Calculated properties

Mo$_3$TaS$_7$Te in Pm, No. 6
functional: rev-vdW-DF2
formation energy: -0.97 eV per atom

NiGaBO$_4$ in Cmcm, No. 63
functional: r2SCAN+U
formation energy: -2.02 eV per atom

LiNd$_5$S$_8$ in I$\bar{4}$, No. 82
functional: r2SCAN meta-GGA
formation energy: -2.29 eV per atom

C$_{10}$H$_{34}$N$_4$Rb$_2$O$_{22}$P$_4$ in P$\bar{1}$, No. 2
functional: r2SCAN+D3(BJ)
formation energy: -1.00 eV per atom

RbMgZnBr5 in C2/c
functional: r2SCAN+rVV10
formation energy: -1.51 eV per atom

half-Heusler ZrCoBi
functional: r2SCAN meta-GGA
formation energy: -0.42 eV per atom

HfTaGe$_4$ in C2/m, No. 12
functional: DFT-LDA
formation energy: -0.28 eV per atom

Na3Mg2RhO6 in C2/m
functional: r2SCAN meta-GGA
formation energy: -1.93 eV per atom

Ni$_{21}$Sn$_2$P$_{1.333}$B$_{4.667}$ in Fm$\bar{3}$m, No. 225, chemically disordered alloy
functional: r2SCAN meta-GGA
formation energy: -0.28 eV per atom

MoSe$_4$ in P2$_1$, No. 4
functional: r2SCAN+rVV10
formation energy: -0.43 eV per atom

SrW$_5$Ge$_3$ in Pmma, No. 51
functional: r2SCAN meta-GGA
formation energy: -0.06 eV per atom

Cs$_2$Pt$_4$Zn$_3$ in Ibam, No. 72
functional: r2SCAN meta-GGA
formation energy: -0.08 eV per atom